compound; symmetry; system; functional; remark; result
Tc(SO4)2; C2/c; -; r²SCAN+rVV10; -; "energy above the hull (EAH) 11 meV per atom; energy of cohesion 4.59 eV per atom; ρ 3.28 g/cm3"
Tl2Cu3CrF12; C2/m; -; r²SCAN+U; -; computed band gap E_g 1.00 eV
SnSeS; P3m1; -; r²SCAN+rVV10; -; "geometric thickness of one layer (without vdW radii) 3.04 angstrom; strain ε of the layer when freed from the bulk -0.2 %; basal spacing of the crystal 6.10 angstrom; shortest interlayer contact 3.74 angstrom"
Sc2MnAgC; P4/mmm; +1.5% shear strain between [001] and [110]; DFT (r2SCAN); -; "optical reflectance for 589 nm light 38.70 %; index of refraction at 589 nm 2.582; extinction coefficient κ (λ = 589 nm) 2.005; index of refraction at 193 nm 1.542; extinction coefficient κ (λ = 193 nm) 1.878"
AlPSe3; C2/m; -; rVV10; -; conduction-band effective mass 0.33 m₀
PbSn4Se5; R-3m; -; PET-MAD-S 1.6 (machine-learned potential); -; formation enthalpy -0.47 eV per atom
CrW2Se4S2; Pc; -; r²SCAN+rVV10; -; "modulus of elasticity in shear 35.1 GPa; Young's modulus of elasticity 85.5 GPa; lateral contraction ratio ν 0.22; ρ 7.58 g/cm3; hydrostatic bulk modulus 39.0 GPa; universal anisotropy index (5G_V/G_R + K_V/K_R − 6) 4.4"
SrAl4S7; C2/c; +2% uniaxial strain along [010], other dimensions held; PET-MAD-S 1.6 (machine-learned potential); -; "elastic strain energy 1.961 meV per atom; uniaxial stress σ (positive in tension) 1.285 GPa"
TlRu(SO4)2; C2/m; -; DFT (r2SCAN); -; effective electron mass at 13° to the c direction 31 m₀
SrCa2O3; P-3m1; -; r²SCAN+U, scaled to measurement; -; Mn²⁺ luminescence energy from r2SCAN+U 2.09 eV
Ba2CoSi2O7; C2/c; -; r²SCAN+U; -; second-order elastic constant C46 -9.5 GPa
InPaSe3; Cmcm; -; r²SCAN+rVV10; -; "avg. Bader vol. (In) 28.5 Å³; avg. Bader vol. (Pa) 20.2 Å³; avg. Bader vol. (Se) 33.3 Å³"
Np2SbO2; I4/mmm; -; r²SCAN+rVV10; -; volume 20.0 Å³ per atom
ScAlF6; R-3; -; DFT (r2SCAN); -; compression modulus 22 GPa
amorphous ZrSiO4; -; -; r²SCAN+rVV10; a learned potential made the glass; mass density 3.81 g/cm3
LaMgSiH; P4/nmm; -; DFT (r2SCAN); -; "nearest-neighbour bond length d(La–H) 2.45 angstrom; nearest-neighbour bond length d(Mg–Si) 2.74 angstrom"